Simulation summary

r2SCAN gives NpBa3N4 [Pmn21] a distance to the next valence band of its spin of 0.33 eV.

r2SCAN predicts that ZnAu4Mg2Ca [R-3m] has a colour CIELAB (L*) of 85, a colour CIELAB (a*) of 2, a colour CIELAB (b*) of -2 and a colour CIELAB (C*) of 3.

r²SCAN+rVV10 gives Al3NTe3 [P4/m] a volume of 31.5 Å³/atom.

r2SCAN predicts that KV2O13I3 [Ima2] has a distance to the next valence band of 0.00 eV.

r2SCAN gives potassium lutetium sulfide [R-3m] (300 K) a frequency below which heat is carried (50%) of 62 cm-1 and a frequency below which heat is carried (90%) of 123 cm-1.

r2SCAN predicts that Mo13Nb3 [Amm2] (-0.8% biaxial strain parallel to (001)) has a lattice constant a of 8.892 Å, a lattice constant b of 6.307 Å, a lattice constant c of 9.075 Å, a density of 9.959 g/cm³, a mean distance to the nearest neighbour of 2.715 Å and a shortest distance from Nb to its first shell of neighbours of 2.728 Å.

r²SCAN+rVV10 gives TlNbK6As4 [Pnma] an energy of formation of -0.63 eV/atom.

rMS-RPBEl predicts that Ta3S4 [P63/m] has a density of states within about 0.4 eV of the Fermi level of 0.384 states/eV per atom.

r2SCAN predicts that Cs2CdV2O6Cl2 [Cm] has a calculated band gap of 3.23 eV.

GW (G0W0 from PBEsol) predicts that Hf2GeSiO8 [P-4m2] (+1.5% biaxial strain parallel to (001)) has a calculated smallest direct gap of 5.307 eV.

r2SCAN predicts that Sc8CTe3S3 [R-3m] has a bulk modulus of 73 GPa.

r2SCAN gives cubic perovskite NbBaO3 [Pm-3m] a states at the Fermi level of 0.25 per eV per atom.

HSEsol gives GaInO3 [P61] (uniaxial [0001] strain of -3%, laterally clamped) a calculated smallest direct gap of 3.602 eV. Experiment gives unstrained GaInO3 (β-Ga2O3 type, C2/m) a band gap of 3.3 eV (approximate).

r2SCAN predicts that CaNiIr2Ga4 [R-3m] has a permittivity at 633 nm (ε1) of -5.2 and a permittivity at 633 nm (ε2) of 20.

r²SCAN + spin-orbit coupling predicts that hole transport in RhSbAs [P21/c] (remark: The undoped crystal's own electrons and holes change the coefficient by 10 μV/K or more up to 10¹⁹ per cm³ at 600 K and up to 10²⁰ at 900 K, and the second set's often at heavier doping and lower temperature too. Those values hang on the gap, and on giving electrons and holes the same relaxation time. r2SCAN usually makes a gap too narrow. HSE06 gives these bands a gap of 0.59 eV) has a Seebeck coefficient at 600 K (doping 1e+18 per cm³) of 152 μV/K, a Seebeck coefficient at 600 K (doping 1e+19 per cm³) of 412 μV/K, a Seebeck coefficient at 600 K (doping 1e+20 per cm³) of 270 μV/K and a Seebeck coefficient at 600 K (doping 1e+21 per cm³) of 104 μV/K.

r2SCAN predicts that MgVF6 [C2/m] (+1% biaxial strain in the (100) plane) has a largest spin moment on one atom of 0.837 μB, an energy relative to the unstrained cell of 0.775 meV/atom and a mean in-plane stress, positive in tension of 0.896 GPa.

r2SCAN predicts that Rh2Ta [Cmmm] (-0.75% biaxial strain parallel to (100)) has a volume of 14.8 Å³/atom.

r2SCAN gives a (11-1)-oriented Sc7YO12 surface [C2/c] a surface energy of 1.11 J/m2.

r²SCAN+rVV10 predicts that BiLa4AsSe2 [P2/m] has a calculated band gap of 0.00 eV.

HSE06 predicts that Y2LaCs3S6 [Cm] (lattice parameters set to Cs3LaSc2S6 values) has a calculated smallest direct gap of 3.512 eV.

r2SCAN predicts that CrInMgS4 [Imma] has a largest atomic moment of 2.79 μB, a magnetisation of 0.00 T and a lead of parallel spins over the best other order of -9 meV per magnetic atom.

r2SCAN gives TaScBa2S6 [P21/c] an elastic constant (C44) of 36.5 GPa, an elastic constant (C55) of 37.2 GPa, an elastic constant (C66) of 37.6 GPa, an elastic constant (C15) of -1.3 GPa, an elastic constant (C25) of -1.1 GPa and an elastic constant (C35) of 0.8 GPa.

r2SCAN predicts that Sn2GaIn3 [Cmmm] has a mean Bader charge (In) of 0.15 e, a mean Bader charge (Ga) of -0.15 e and a mean Bader charge (Sn) of -0.15 e.

r2SCAN predicts that Li2Si3S [R3m] has an energy of formation of -0.62 eV/atom.

r2SCAN predicts that PtBa8Si2O14 [C2/m] has an energy of formation of -2.88 eV/atom.

BEEF-vdW predicts that HfZr3Ni2Ge2Si2 [Cm] (remark: doubtful: the average over energy may be far from the value at the Fermi level itself, and can even change the other way) has a density of states within about 0.2 eV of the Fermi level of 0.580 states/eV per atom.

r2SCAN gives Ni3AuN [Cmmm] a field gradient Vzz (N) of -1.64 ×10²¹ V/m², a field gradient's asymmetry (N) of 0.29, a quadrupole coupling size (N) of 0.809 MHz and a highest NQR line (N) of 0.665 MHz.

HSE06+BSE predicts that Zn2CaSrCl8 [I-4] has a binding energy of the lowest direct exciton of 0.666 eV, an energy of the lowest bright exciton of 5.276 eV and a refractive index at 589 nm with excitons of 1.907.

r²SCAN+U+rVV10 predicts that TiFrBr3 [C2/m] has an elastic constant (C44) of 4.9 GPa, an elastic constant (C55) of 5.0 GPa, an elastic constant (C66) of 10.6 GPa, an elastic constant (C15) of -0.2 GPa, an elastic constant (C25) of 0.1 GPa and an elastic constant (C35) of 0.4 GPa.

r²SCAN+rVV10 predicts that BiAuBa [P63/mmc] has a colour CIELAB (L*) of 77, a colour CIELAB (a*) of -1, a colour CIELAB (b*) of 9 and a colour CIELAB (C*) of 9.

r²SCAN + spin-orbit coupling gives chalcopyrite SnMgAs2 (remark: The undoped crystal's own electrons and holes change the coefficient by 10 μV/K or more up to 10¹⁸ per cm³ at 900 K, and the second set's often at heavier doping and lower temperature too. Those values hang on the gap, and on giving electrons and holes the same relaxation time. r2SCAN usually makes a gap too narrow. HSE06 gives these bands a gap of 1.25 eV) a undoped Seebeck coefficient with scattering by density of states (600 K) of -810 μV/K and a undoped Seebeck coefficient with scattering by density of states (900 K) of -533 μV/K.

optB88-vdW gives Na2B2ZrO6 [R-3m] a calculated band gap of 3.39 eV.